Computed values

With r2SCAN+SOC, we obtain for p-type carriers in orthorhombic BaF6Hf [Cmme, orthorhombic] a S at carrier concentration 1e+18 cm⁻³ and T = 300 K of 689 μV K⁻¹, a S at carrier concentration 1e+19 cm⁻³ and T = 300 K of 491 μV K⁻¹, a S at carrier concentration 1e+20 cm⁻³ and T = 300 K of 298 μV K⁻¹ and a S at carrier concentration 1e+21 cm⁻³ and T = 300 K of 132 μV K⁻¹. Calculations on p-type carriers in chalcopyrite-type CuN2P with HSE06+SOC yield a S at carrier concentration 1e+18 cm⁻³ and T = 300 K of 742 μV K⁻¹, a S at carrier concentration 1e+19 cm⁻³ and T = 300 K of 544 μV K⁻¹, a S at carrier concentration 1e+20 cm⁻³ and T = 300 K of 349 μV K⁻¹ and a S at carrier concentration 1e+21 cm⁻³ and T = 300 K of 172 μV K⁻¹. Calculations on n-type carriers in monoclinic In3S6Sb [P21/m, monoclinic] with r2SCAN+SOC yield a S at carrier concentration 1e+18 cm⁻³ and T = 300 K of -561 μV K⁻¹, a S at carrier concentration 1e+19 cm⁻³ and T = 300 K of -364 μV K⁻¹, a S at carrier concentration 1e+20 cm⁻³ and T = 300 K of -175 μV K⁻¹ and a S at carrier concentration 1e+21 cm⁻³ and T = 300 K of -52 μV K⁻¹. With HSE06+SOC, we obtain for p-type carriers in orthorhombic BiMgPSr2 [Cmc21, orthorhombic] a S at carrier concentration 1e+18 cm⁻³ and T = 300 K of 329 μV K⁻¹, a S at carrier concentration 1e+19 cm⁻³ and T = 300 K of 155 μV K⁻¹ and a S at carrier concentration 1e+20 cm⁻³ and T = 300 K of 59 μV K⁻¹. With HSE06+SOC, we obtain for n-type carriers in tetragonal Ba2O6TaY [I4/m, tetragonal] a S at carrier concentration 1e+18 cm⁻³ and T = 300 K of -540 μV K⁻¹, a S at carrier concentration 1e+19 cm⁻³ and T = 300 K of -347 μV K⁻¹, a S at carrier concentration 1e+20 cm⁻³ and T = 300 K of -181 μV K⁻¹ and a S at carrier concentration 1e+21 cm⁻³ and T = 300 K of -71 μV K⁻¹. Calculations on n-type carriers in monoclinic MoO3 [Pc, monoclinic] with HSE06+SOC yield a S at carrier concentration 1e+18 cm⁻³ and T = 300 K of -563 μV K⁻¹, a S at carrier concentration 1e+19 cm⁻³ and T = 300 K of -364 μV K⁻¹, a S at carrier concentration 1e+20 cm⁻³ and T = 300 K of -168 μV K⁻¹ and a S at carrier concentration 1e+21 cm⁻³ and T = 300 K of -26 μV K⁻¹. Calculations on n-type carriers in monoclinic AlGa2InO6 [C2/c, monoclinic] with r2SCAN+SOC yield a S at carrier concentration 1e+18 cm⁻³ and T = 300 K of -334 μV K⁻¹, a S at carrier concentration 1e+19 cm⁻³ and T = 300 K of -152 μV K⁻¹ and a S at carrier concentration 1e+20 cm⁻³ and T = 300 K of -42 μV K⁻¹. With HSE06+SOC, we obtain for electrons in K2PbP4O12 [I-4] a S at carrier concentration 1e+18 cm⁻³ and T = 300 K of -602 μV K⁻¹, a S at carrier concentration 1e+19 cm⁻³ and T = 300 K of -404 μV K⁻¹, a S at carrier concentration 1e+20 cm⁻³ and T = 300 K of -212 μV K⁻¹ and a S at carrier concentration 1e+21 cm⁻³ and T = 300 K of -58 μV K⁻¹. With HSE06+SOC, we obtain for n-type carriers in monoclinic La2MgO6Pt [P21/c, monoclinic] a S at carrier concentration 1e+18 cm⁻³ and T = 300 K of -649 μV K⁻¹, a S at carrier concentration 1e+19 cm⁻³ and T = 300 K of -451 μV K⁻¹, a S at carrier concentration 1e+20 cm⁻³ and T = 300 K of -258 μV K⁻¹ and a S at carrier concentration 1e+21 cm⁻³ and T = 300 K of -97 μV K⁻¹. Calculations on p-type carriers in orthorhombic GeTe4Ti [Cmc21, orthorhombic] with r2SCAN+SOC (remark: The undoped crystal's own electrons and holes change the coefficient by 10 μV/K or more up to 10¹⁸ per cm³ at 300 K, up to 10¹⁹ at 600 K and up to 10²⁰ at 900 K, and the second set's often at heavier doping and lower temperature too. Those values hang on the gap, and on giving electrons and holes the same relaxation time. r2SCAN usually makes a gap too narrow) yield a S at carrier concentration 1e+18 cm⁻³ and T = 300 K of 388 μV K⁻¹, a S at carrier concentration 1e+19 cm⁻³ and T = 300 K of 225 μV K⁻¹, a S at carrier concentration 1e+20 cm⁻³ and T = 300 K of 106 μV K⁻¹ and a S at carrier concentration 1e+21 cm⁻³ and T = 300 K of 39 μV K⁻¹. Calculations on holes in Na2Pt(OH)6 [P-3] with HSE06+SOC (remark: The holes are so heavy that they may hop rather than move in bands, which the calculation assumes) yield a S at carrier concentration 1e+18 cm⁻³ and T = 300 K of 795 μV K⁻¹, a S at carrier concentration 1e+19 cm⁻³ and T = 300 K of 597 μV K⁻¹, a S at carrier concentration 1e+20 cm⁻³ and T = 300 K of 399 μV K⁻¹ and a S at carrier concentration 1e+21 cm⁻³ and T = 300 K of 203 μV K⁻¹. Calculations on p-type carriers in orthorhombic AgCaO4V [Pnma, orthorhombic] with r2SCAN+SOC yield a S at carrier concentration 1e+18 cm⁻³ and T = 300 K of 693 μV K⁻¹, a S at carrier concentration 1e+19 cm⁻³ and T = 300 K of 495 μV K⁻¹, a S at carrier concentration 1e+20 cm⁻³ and T = 300 K of 302 μV K⁻¹ and a S at carrier concentration 1e+21 cm⁻³ and T = 300 K of 137 μV K⁻¹. Calculations on electrons in Ca4ZnO5 [I4] with r2SCAN+SOC yield a S at carrier concentration 1e+18 cm⁻³ and T = 300 K of -387 μV K⁻¹, a S at carrier concentration 1e+19 cm⁻³ and T = 300 K of -198 μV K⁻¹ and a S at carrier concentration 1e+20 cm⁻³ and T = 300 K of -62 μV K⁻¹. Calculations on p-type carriers in tetragonal As4CdIn2Si [I-42m, tetragonal] with r2SCAN+SOC (remark: The undoped crystal's own electrons and holes change the coefficient by 10 μV/K or more up to 10¹⁹ per cm³ at 900 K, and the second set's often at heavier doping and lower temperature too. Those values hang on the gap, and on giving electrons and holes the same relaxation time. r2SCAN usually makes a gap too narrow. HSE06 gives these bands a gap of 0.94 eV) yield a S at carrier concentration 1e+18 cm⁻³ and T = 300 K of 465 μV K⁻¹, a S at carrier concentration 1e+19 cm⁻³ and T = 300 K of 278 μV K⁻¹, a S at carrier concentration 1e+20 cm⁻³ and T = 300 K of 130 μV K⁻¹ and a S at carrier concentration 1e+21 cm⁻³ and T = 300 K of 47 μV K⁻¹. With r2SCAN+SOC, we obtain for electrons in Ag2CdO4 [I41/a] (remark: The undoped crystal's own electrons and holes change the coefficient by 10 μV/K or more up to 10¹⁹ per cm³ at 900 K, and the second set's often at heavier doping and lower temperature too. Those values hang on the gap, and on giving electrons and holes the same relaxation time. r2SCAN usually makes a gap too narrow. HSE06 gives these bands a gap of 2.15 eV) a S at carrier concentration 1e+18 cm⁻³ and T = 300 K of -617 μV K⁻¹, a S at carrier concentration 1e+19 cm⁻³ and T = 300 K of -419 μV K⁻¹, a S at carrier concentration 1e+20 cm⁻³ and T = 300 K of -224 μV K⁻¹ and a S at carrier concentration 1e+21 cm⁻³ and T = 300 K of -67 μV K⁻¹. With HSE06+SOC, we obtain for p-type carriers in cubic InO6Sr2Ta [Fm-3m, cubic] a S at carrier concentration 1e+18 cm⁻³ and T = 300 K of 732 μV K⁻¹, a S at carrier concentration 1e+19 cm⁻³ and T = 300 K of 534 μV K⁻¹, a S at carrier concentration 1e+20 cm⁻³ and T = 300 K of 338 μV K⁻¹ and a S at carrier concentration 1e+21 cm⁻³ and T = 300 K of 161 μV K⁻¹. With HSE06+SOC, we obtain for n-type carriers in orthorhombic FeH8Mg2Na2 [Pbam, orthorhombic] a S at carrier concentration 1e+18 cm⁻³ and T = 300 K of -524 μV K⁻¹, a S at carrier concentration 1e+19 cm⁻³ and T = 300 K of -330 μV K⁻¹, a S at carrier concentration 1e+20 cm⁻³ and T = 300 K of -172 μV K⁻¹ and a S at carrier concentration 1e+21 cm⁻³ and T = 300 K of -65 μV K⁻¹. Calculations on n-type carriers in NaCl-type MgSe with HSE06+SOC yield a S at carrier concentration 1e+18 cm⁻³ and T = 300 K of -431 μV K⁻¹, a S at carrier concentration 1e+19 cm⁻³ and T = 300 K of -238 μV K⁻¹ and a S at carrier concentration 1e+20 cm⁻³ and T = 300 K of -83 μV K⁻¹. Calculations on n-type carriers in rhombohedral ordered CaSe0.5S0.5 [R-3m, rhombohedral] with r2SCAN+SOC yield a S at carrier concentration 1e+18 cm⁻³ and T = 300 K of -500 μV K⁻¹, a S at carrier concentration 1e+19 cm⁻³ and T = 300 K of -304 μV K⁻¹, a S at carrier concentration 1e+20 cm⁻³ and T = 300 K of -128 μV K⁻¹ and a S at carrier concentration 1e+21 cm⁻³ and T = 300 K of -33 μV K⁻¹. Calculations on electrons in ZnGeF6 [R-3] with r2SCAN+SOC yield a S at carrier concentration 1e+18 cm⁻³ and T = 300 K of -414 μV K⁻¹, a S at carrier concentration 1e+19 cm⁻³ and T = 300 K of -222 μV K⁻¹ and a S at carrier concentration 1e+20 cm⁻³ and T = 300 K of -73 μV K⁻¹. Calculations on p-type carriers in rhombohedral HfNPZn [R-3m, rhombohedral] with HSE06+SOC yield a S at carrier concentration 1e+18 cm⁻³ and T = 300 K of 410 μV K⁻¹, a S at carrier concentration 1e+19 cm⁻³ and T = 300 K of 228 μV K⁻¹, a S at carrier concentration 1e+20 cm⁻³ and T = 300 K of 104 μV K⁻¹ and a S at carrier concentration 1e+21 cm⁻³ and T = 300 K of 18 μV K⁻¹. Calculations on electrons in HfGeTe [P4/nmm] with HSE06+SOC yield a S at carrier concentration 1e+20 cm⁻³ and T = 300 K of -2 μV K⁻¹ and a S at carrier concentration 1e+21 cm⁻³ and T = 300 K of 1 μV K⁻¹. Calculations on p-type carriers in sodalite-type Al6Ca4O12S [I-43m, cubic] with r2SCAN+SOC (remark: The holes are so heavy that they may hop rather than move in bands, which the calculation assumes) yield a S at carrier concentration 1e+18 cm⁻³ and T = 300 K of 806 μV K⁻¹, a S at carrier concentration 1e+19 cm⁻³ and T = 300 K of 608 μV K⁻¹, a S at carrier concentration 1e+20 cm⁻³ and T = 300 K of 409 μV K⁻¹ and a S at carrier concentration 1e+21 cm⁻³ and T = 300 K of 206 μV K⁻¹. With r2SCAN+SOC, we obtain for n-type carriers in monoclinic Hg2O4S [P2/c, monoclinic] a S at carrier concentration 1e+18 cm⁻³ and T = 300 K of -389 μV K⁻¹, a S at carrier concentration 1e+19 cm⁻³ and T = 300 K of -200 μV K⁻¹ and a S at carrier concentration 1e+20 cm⁻³ and T = 300 K of -62 μV K⁻¹. Calculations on n-type carriers in monoclinic Ca2O8Ti3 [C2/m, monoclinic] with r2SCAN+SOC yield a S at carrier concentration 1e+18 cm⁻³ and T = 300 K of -672 μV K⁻¹, a S at carrier concentration 1e+19 cm⁻³ and T = 300 K of -475 μV K⁻¹, a S at carrier concentration 1e+20 cm⁻³ and T = 300 K of -283 μV K⁻¹ and a S at carrier concentration 1e+21 cm⁻³ and T = 300 K of -119 μV K⁻¹. Calculations on p-type carriers in rhombohedral O8PbRb2Se2 [R-3m, rhombohedral] with HSE06+SOC yield a S at carrier concentration 1e+18 cm⁻³ and T = 300 K of 717 μV K⁻¹, a S at carrier concentration 1e+19 cm⁻³ and T = 300 K of 519 μV K⁻¹, a S at carrier concentration 1e+20 cm⁻³ and T = 300 K of 321 μV K⁻¹ and a S at carrier concentration 1e+21 cm⁻³ and T = 300 K of 128 μV K⁻¹. With HSE06+SOC, we obtain for electrons in AgInTeSe [I212121] a S at carrier concentration 1e+18 cm⁻³ and T = 300 K of -194 μV K⁻¹ and a S at carrier concentration 1e+19 cm⁻³ and T = 300 K of -64 μV K⁻¹. With HSE06+SOC, we obtain for p-type carriers in tetragonal MoO8TiY2 [I-4, tetragonal] a S at carrier concentration 1e+18 cm⁻³ and T = 300 K of 759 μV K⁻¹, a S at carrier concentration 1e+19 cm⁻³ and T = 300 K of 561 μV K⁻¹, a S at carrier concentration 1e+20 cm⁻³ and T = 300 K of 364 μV K⁻¹ and a S at carrier concentration 1e+21 cm⁻³ and T = 300 K of 180 μV K⁻¹. With r2SCAN+SOC, we obtain for n-type carriers in monoclinic Ge4S6Si [Cc, monoclinic] a S at carrier concentration 1e+18 cm⁻³ and T = 300 K of -583 μV K⁻¹, a S at carrier concentration 1e+19 cm⁻³ and T = 300 K of -385 μV K⁻¹, a S at carrier concentration 1e+20 cm⁻³ and T = 300 K of -192 μV K⁻¹ and a S at carrier concentration 1e+21 cm⁻³ and T = 300 K of -56 μV K⁻¹. Calculations on p-type carriers in orthorhombic B2NbNi [Pnma, orthorhombic] with r2SCAN+SOC (remark: The undoped crystal's own electrons and holes change the coefficient by 10 μV/K or more up to 10²¹ per cm³ at 300 K, up to 10²¹ at 600 K and up to 10²¹ at 900 K, and the second set's often at heavier doping and lower temperature too. Those values, of which some even have their sign reversed, hang on the overlap, and on giving electrons and holes the same relaxation time. r2SCAN can close a real gap) yield a S at carrier concentration 1e+18 cm⁻³ and T = 300 K of -2 μV K⁻¹, a S at carrier concentration 1e+19 cm⁻³ and T = 300 K of -2 μV K⁻¹ and a S at carrier concentration 1e+21 cm⁻³ and T = 300 K of 1 μV K⁻¹. With r2SCAN+SOC, we obtain for n-type carriers in hexagonal CuLaSi [P63/mmc, hexagonal] (remark: The undoped crystal's own electrons and holes change the coefficient by 10 μV/K or more up to 10²¹ per cm³ at 300 K, up to 10²¹ at 600 K and up to 10²¹ at 900 K, and the second set's often at heavier doping and lower temperature too. Those values hang on the overlap, and on giving electrons and holes the same relaxation time. r2SCAN can close a real gap. HSE06 gives these bands no gap) a S at carrier concentration 1e+20 cm⁻³ and T = 300 K of -11 μV K⁻¹ and a S at carrier concentration 1e+21 cm⁻³ and T = 300 K of -12 μV K⁻¹. Calculations on p-type carriers in orthorhombic O3PbZr [Amm2, orthorhombic] with HSE06+SOC yield a S at carrier concentration 1e+18 cm⁻³ and T = 300 K of 442 μV K⁻¹, a S at carrier concentration 1e+19 cm⁻³ and T = 300 K of 247 μV K⁻¹, a S at carrier concentration 1e+20 cm⁻³ and T = 300 K of 88 μV K⁻¹ and a S at carrier concentration 1e+21 cm⁻³ and T = 300 K of 53 μV K⁻¹.